{"formula": "GeNi2Sr", "sg": "#194", "xc": "DFT-r2SCAN", "spectral width of the indefinite-permittivity range [eV]": 0.88, "mean imaginary part of the interband dielectric function from 800 to 2500 nm": 7.4}
{"formula": "N2ScTi", "sg": "#123", "xc": "DFT-r2SCAN", "Im ε_inter at ħω = 3 eV": 4.1, "Im ε_inter at ħω = 5 eV": 8.6}
{"formula": "Ti2IrZn", "sg": "P4/mmm", "xc": "DFT-r2SCAN", "Zn quadrupolar coupling magnitude [MHz]": 4.47, "highest-frequency Zn NQR line [MHz]": 1.34}
{"formula": "Ga3AlPAs3", "sg": "Pmm2", "case": "+3% uniaxial strain along [100]", "xc": "DFT-HSE06", "distance from Ga to its farthest first-shell neighbor [Å]": 2.475, "mean ε_trans [%]": -0.657}
{"formula": "AgSb4Sn5", "sg": "#139", "xc": "r2SCAN+rVV10", "bulk modulus [GPa]": 59}
{"formula": "BaGa2In4", "sg": "#65", "xc": "DFT-r2SCAN", "CIELAB lightness L*": 88, "CIELAB a*": 0.00, "b* value": 0.00, "C* value in CIELAB color space": 0.00}
{"formula": "chalcopyrite GeN2Zn", "case": "at 300 kelvin", "xc": "DFT-r2SCAN", "cubic-to-harmonic force ratio in percent at classical thermal displacements": 14, "four-phonon scattering as a percentage of all scattering of heat-carrying phonons": 4, "coherence contribution to lattice thermal conductivity in percent": 1}
{"formula": "Ba2Sr3Zn7", "sg": "P-62m", "xc": "DFT-r2SCAN", "ħω_p [eV]": 2.59, "Fermi velocity v_F (rms) [×10⁵ m/s]": 3.43, "electrical resistivity times electron MFP [×10⁻¹⁶ Ω m²]": 30.0, "lowest Drude plasma frequency [eV]": 1.47, "plasma frequency along the direction where it is highest [eV]": 3.97, "product of bulk resistivity and mean free path (ρ_0λ) along the optimal axis [×10⁻¹⁶ Ω m²]": 15.0}
{"formula": "C15 YIr2", "sg": "Fd-3m", "xc": "PBEsol+SOC", "SC gap [meV]": 0.57, "relative variation of the superconducting energy gap Δ [%]": 53, "London magnetic penetration depth [nm]": 130, "ξ [nm]": 35, "Sommerfeld constant γ including the electron-phonon factor (1 + λ) [mJ/(K² mol of formula units)]": 13, "total DOS at the Fermi level (both spins) [per eV per atom]": 1.05}
{"formula": "GeO4Zn2", "sg": "#148", "xc": "DFT-r2SCAN", "hole effective mass in the ab plane [m_e]": 20, "hole effective mass along the c axis [m_e]": 2.3}
{"formula": "Zr3PdPt2In2Ga", "sg": "Amm2", "xc": "DFT-r2SCAN", "per-atom electron population of the occupied In(5s) states": 1.1, "occupied In 5s band center relative to the Fermi level [eV]": -6.58, "per-atom electron population of the occupied In(5p) states": 2.4, "occupied In 5p band center relative to the Fermi level [eV]": -3.17, "per-atom electron population of the occupied Ga(4s) states": 1.1, "occupied Ga 4s band center relative to the Fermi level [eV]": -7.35}
{"formula": "Ge3Si2Zr", "sg": "#156", "xc": "DFT-PBEsol", "lowest Γ-point phonon frequency excluding acoustic modes (imaginary reported as negative) [1/cm]": -40.19}
{"formula": "2H-MoTe2", "sg": "P63/mmc", "case": "Ta on Mo's site, in the growth that favours it most", "xc": "r2SCAN+rVV10 with HSE06 band edges", "E_form at the VBM (q = 0) [eV]": 0.40, "E_form at the VBM (q = -1) [eV]": 0.48}
{"formula": "epsilon′-Ag17Mg54", "xc": "DFT-r2SCAN", "reflectivity for light of wavelength 450 nm [%]": 83, "reflectivity for light of wavelength 550 nm [%]": 82, "reflectivity for light of wavelength 633 nm [%]": 82, "reflectivity for light of wavelength 650 nm [%]": 82}
{"formula": "Ti2Ni-type CoHf2", "xc": "DFT-r2SCAN", "ħω_p [eV]": 1.95, "Fermi velocity v_F (rms) [×10⁵ m/s]": 1.87, "electrical resistivity times electron MFP [×10⁻¹⁶ Ω m²]": 25.7}
{"formula": "BaCdFP", "sg": "#129", "xc": "DFT-r2SCAN", "E_f [eV/atom]": -2.1}